crystal & space group & method & γ_surf [J/m^2] \\
\hline
Mg2PSb3Sn2(31-1) & No. 5 & r2SCAN+rVV10 & 0.6 \\